Q: What does rev-vdW-DF2 give for Hg3TeF6 in P1?
A: The cell volume per atom is 20.2 Å³/atom.

Q: What does LDA give for Ir₂W in P2₁/m, no. 11?
A: The formation enthalpy is -0.36 eV/atom.

Q: What does MEAM (force field) give for osbornite (titanium mononitride) (+0.8% [111] uniaxial strain)?
A: The lowest optical phonon frequency at Γ (imaginary shown as negative) is 541.2 1/cm.

Task: estimate the r2SCAN+D3(BJ) result for Ag3Au3InSn in P-6m2 (1 + 1 superlattice) (remark: doubtful: the average over energy may be far from the value at the Fermi level itself, and can even change the other way).
Answer: density of electronic states g(E) within roughly 0.4 eV on either side of the Fermi level 0.281 states/eV per atom

Q: What does r2SCAN give for AsLi₇Na₁₃ in P4/mmm, no. 123?
A: The magnetic moment per atom is 0.00 μB per atom.

Task: estimate the r2SCAN result for AlC₂Nb in P-6m2, no. 187.
Answer: cell volume per atom 10.7 Å³/atom

Q: What does r2SCAN give for Sc2Hf3Ti7N12 in Cmmm?
A: The photon-energy span of the optically clear window above the lowest-lying plasmon mode is 0.00 eV, the width of the photon-energy interval showing hyperbolic behaviour is 0.00 eV, the CIELAB chroma C*_ab is 64, the L* colour parameter is 84, the a* (CIE 1976 L*a*b*) is -1 and the b* is 64.

Q: What does r2SCAN give for O₄ReV in C2/m, no. 12?
A: The cell volume per atom is 10.3 Å³/atom.